First-principles data

Q: What does MS0 give for MnIrCoSn [F-43m]?
A: The total spin moment is 5.06 μB per formula unit.

Task: estimate the r2SCAN result for AsOsP [Pmn2$_{1}$, no. 31].
Answer: magnetic moment 0.00 μB/formula unit

Task: estimate the r2SCAN result for HgO$_{6}$SnTe [P$\bar{3}$1c, no. 163].
Answer: total spin moment per formula unit 0.00 μB

Q: What does r2SCAN give for ScTiN2 [P4/nmm]?
A: The total magnetic moment is 0.00 μB per formula unit.

Q: What does r2SCAN give for HfLaN$_{2}$ [R$\bar{3}$m, no. 166]?
A: The total magnetic moment is 0.00 μB/formula unit.

Task: estimate the r2SCAN+rVV10 result for La$_{5}$Sb$_{2}$Si$_{2}$ [Cmce, no. 64].
Answer: total spin moment 2.11 μB per formula unit

Task: estimate the r2SCAN result for Cu$_{2}$Hg$_{3}$P$_{10}$ [R3m, no. 160].
Answer: total spin moment per formula unit 0.00 μB

Q: What does r2SCAN give for CaPdCd [Pnma]?
A: The total magnetic moment is 0.00 μB/formula unit.